Computed values

crystal	space group	method	result
monoclinic WScN₃	P2₁/m, No. 11	HSE	computed E_g (direct) 2.10 eV; computed band-gap energy (incl. SOC) 2.10 eV; computed direct gap E_g,dir with spin-orbit coupling included 2.10 eV
I4/mcm CuAl2(211) on Fm-3m Au(111)	-	r2SCAN+rVV10	separation work 2.61 J/m2; shortest film–substrate distance 2.47 angstrom; Φ(CuAl₂) − Φ(Au) -1.02 eV
orthorhombic Co₃Mn₅	Cmmm, No. 65	r²SCAN	CIE L* 77; redness (a*) 2; CIE 1976 b* coordinate 0.00; C* (CIELAB color) 2
trigonal Fe₂Si (diiron silicide)	P3̄m1, No. 164	r²SCAN	max. atomic moment 2.82 Bohr magnetons; spontaneous magnetization 0.00 T; unsigned degree of spin polarisation at E_F 0.00 %; lowest energy among non-FM spin configurations, referenced to FM -26 meV per magnetic atom
orthorhombic FeCuBaO₃	Cmce, No. 64	r2SCAN+U	ΔH_f -1.89 eV per atom
Ca2B5	C2/c	r²SCAN	calcium 3d density of states at the Fermi energy per eV per calcium atom 0.43; boron 2p density of states at the Fermi energy per eV per boron atom 0.17
triclinic V₃BaO₈	P1̄, No. 2	HSE	computed E_g (direct) 2.77 eV
triclinic Mn₅WP₆O₂₄	P1, No. 1	r2SCAN+U shifted to the HSE06 gap	computed absorption onset energy minus bandgap 0.29 eV; photon energy at which the direct absorption coefficient reaches 10 μm⁻¹ 2.33 eV; absorption coefficient at 589 nm from direct transitions 4.7 per μm; ideal solar cell efficiency η (thickness L = 0.5 μm, direct absorption) 18.3 %